Computed values

AlBeLa3S7 in P6_3, beryllium vacancy defect (Vac_Be); DD-RSH-CAM (remark: further charges may be stable); charge-state transition level (4+/2+) referenced to the VBM: 0.82 eV; charge-state transition level (4+/2+) under the CBM: 2.50 eV; charge-state transition level (2+/0) referenced to the VBM: 1.17 eV; charge-state transition level (2+/0) under the CBM: 2.16 eV; charge-state transition level (0/2−) referenced to the VBM: 1.50 eV; charge-state transition level (0/2−) under the CBM: 1.83 eV
Cs2Li2HfSe4 in C222; vdW-DF2; volume per atom: 33.9 A^3/atom
AlNi4Y in Cmmm; r2SCAN meta-GGA; electron-phonon resistivity at 300 K: 13.0 μΩ-cm
La3Y13O24 in C2, at 300 K; r2SCAN meta-GGA; phonon thermal conductivity: 8.0 W/m·K; lattice thermal conductivity without isotope scattering: 8.0 W/m·K; lattice thermal conductivity at a grain size of 100 nm: 4.1 W/m·K; thermal diffusivity due to phonons: 3.7 mm²/s; constant-volume heat capacity: 2.19 MJ/(m³ K); mode-heat-capacity-weighted average anharmonic linewidth as a percentage of frequency: 1.6
Y2Ir2Cu in Immm, -3% uniaxial strain along [010]; MACE-MPA-0 (machine-learned potential); lowest ω_opt(Γ) (< 0 if imaginary): 79.54 cm⁻¹
Ir7La in Fm-3m; r2SCAN meta-GGA; bulk modulus K: 276 GPa
CGe2La2Ru2 in C2/m; r2SCAN meta-GGA; real part ε1 of the complex permittivity for 633 nm light: 6.8; imaginary part of the dielectric function at 633 nm: 15
brownmillerite dicalcium aluminate; HSE06 hybrid DFT; calculated bandgap energy: 5.31 eV
Cd2P2Ra in P-3m1; r2SCAN meta-GGA; volume per atom: 26.8 A^3/atom
C13H14Cl2N2Zn in P21/m; r2SCAN+rVV10; stiffness matrix element C46: -0.9 GPa
F6InLa(210) surface in Fm-3m, outermost layer F, subsurface F and LaInF2, from the bulk band edges; r2SCAN meta-GGA; CBM depth below vacuum: 2.60 eV
ruthenium in R-3m; r2SCAN meta-GGA; Ru 4d contribution to N(EF) in states per eV per Ru atom: 0.77
Ba8Bi4O17 in I4mm; r2SCAN meta-GGA; volume per atom: 18.5 A^3/atom
Ga2ScSe6Y3 in Cm, (100) plane strained biaxially by +1.6%, remaining dimensions unchanged; PET-OMAD-S (machine-learned potential); total energy per atom referenced to zero strain: 4.714 meV per atom; direction-averaged in-plane stress σip (positive for tension): 1.945 GPa
Ni3O4Pd in Fmmm; DFT-LDA; DOS within ~0.4 eV of EF: 0.499 states/eV per atom
Y2RuB6 in Pbam; r2SCAN meta-GGA; stiffness matrix element C11: 447 GPa; stiffness matrix element C12: 56.6 GPa; stiffness matrix element C13: 107 GPa; stiffness matrix element C22: 485 GPa; stiffness matrix element C23: 89.1 GPa; stiffness matrix element C33: 413 GPa